{"formula": "ilmenite zinc tin trioxide", "xc": "HSE06", "lattice contribution to the thermal conductivity at 300 K, maximum over all directions (Boltzmann transport, HSE06) [W/(m·K)]": 7.26}
{"formula": "InSnTe", "sg": "R-3m", "case": "temperature: 300", "xc": "HSE06+D3", "lattice contribution to the thermal conductivity at 300 K, maximum over all directions (Boltzmann transport, HSE06) [W/(m·K)]": 6.27, "isotopically pure mean κL at 300 K (HSE06, BTE) [W/(m·K)]": 4.82, "4ph share of the total scattering rate of heat-carrying phonons at 300 K (HSE06 phonon BTE) [%]": 15.3, "phonon mean free path at which the normalized cumulative κL reaches 0.5 (BTE with HSE06, T = 300 K) [nm]": 67.4, "lattice thermal conductivity along the a axis at 300 K from the Boltzmann transport equation with HSE06 [W/(m·K)]": 6.27, "lattice thermal conductivity κb at 300 K from HSE06 BTE calculations [W/(m·K)]": 6.27}